Calculated properties

r2SCAN predicts that Li4TaNb3O12 in R3 (remark: signs depend on the cell's orientation) has a r33^el of 3.77 pm/V, a r51^el of 0.96 pm/V, a r13^el of 0.93 pm/V, a r22^el of -0.07 pm/V, a r11^el of 0.04 pm/V and a r41^el of 0.00 pm/V.
r2SCAN gives CdBeS2 in Pmc21 (remark: signs depend on the cell's orientation) a r33^el of -1.68 pm/V, a r23^el of 0.91 pm/V, a r42^el of 0.92 pm/V, a r51^el of 0.20 pm/V and a r13^el of 0.22 pm/V.
r2SCAN and r2SCAN+rVV10 predicts that GeNF in Cmc21 (remark: signs depend on the cell's orientation) has a r13^el of 1.28 pm/V, a r51^el of 1.31 pm/V, a r33^el of 1.12 pm/V, a r23^el of -0.18 pm/V and a r42^el of -0.13 pm/V.
r2SCAN predicts that In3GaP4 in P-43m (remark: signs depend on the cell's orientation) has a r41^el of -2.83 pm/V.
r2SCAN and r2SCAN+rVV10 gives Mg4Te3Se in P-4m2 (remark: signs depend on the cell's orientation) a r13^el of -1.39 pm/V and a r51^el of -1.39 pm/V.
r2SCAN predicts that La4Cu4O4Se3S in P4mm (remark: signs depend on the cell's orientation) has a r51^el of -0.05 pm/V, a r33^el of -0.05 pm/V and a r13^el of -0.04 pm/V.
r2SCAN predicts that BaSrMgTeO6 in F-43m (remark: signs depend on the cell's orientation) has a r41^el of 0.12 pm/V.
r2SCAN gives RbSbB2O6 in Cc (remark: signs depend on the cell's orientation) a r11^el of 0.17 pm/V, a r23^el of 0.31 pm/V, a r13^el of -0.14 pm/V, a r31^el of 0.00 pm/V, a r42^el of 0.30 pm/V and a r51^el of -0.15 pm/V.